First-principles data

According to PBEsol, Sr3Al2As4 (space group C2/c) (+0.75% biaxial strain in the (100) plane) has a lowest q = 0 optical phonon frequency ν_opt (minus sign if imaginary) of 52.80 1/cm. According to r²SCAN, GdY2N3 (space group P-3m1) has a site-projected magnetic moment of Gd of 6.91 μB.